When Au4K4SiSn (C2) is calculated with MS-PBEl, the near-Fermi-level density of states (DOS, window half-width ≈ 0.2 eV) is 0.244 states/eV per atom. We ran OFR2 on C4MoSi2W (P3m1) (+2% uniaxial strain along [0001], other dimensions held) and found that its near-Fermi-level density of states (DOS, window half-width ≈ 0.2 eV) is 0.428 states/eV per atom, its strain energy Es is 6.494 meV atom⁻¹ and its tension-positive uniaxial stress is 9.400 GPa. When BaGeHg (P63/mmc) (on the lattice of BaHgSn) is calculated with SCAN (remark: doubtful), the near-Fermi-level density of states (DOS, window half-width ≈ 0.2 eV) is 0.077 states/eV per atom. We ran HSE06 on the (010) facet of BaCo2Ga5 (Immm) (6.9 Å film) (remark: doubtful) and found that its near-Fermi-level density of states (DOS, window half-width ≈ 0.2 eV) is 0.320 states/eV per atom. When BaLi4P2 (Cmmm) is calculated with vdW-DF3-opt1, the near-Fermi-level density of states (DOS, window half-width ≈ 0.2 eV) is 0.147 states/eV per atom. When Nb5W3 (P4/mmm) is calculated with HSE12, the near-Fermi-level density of states (DOS, window half-width ≈ 0.2 eV) is 0.762 states/eV per atom. When BiTeV (Pmn21) is calculated with PBEsol+SOC (remark: not the ground state), the near-Fermi-level density of states (DOS, window half-width ≈ 0.2 eV) is 0.745 states/eV per atom, the largest on-site spin moment is 1.991 μ_B and the largest absolute orbital contribution to an atom's magnetic moment is 0.036 μ_B. When Nb3V (Cmcm) is calculated with AM05, the near-Fermi-level density of states (DOS, window half-width ≈ 0.2 eV) is 1.478 states/eV per atom.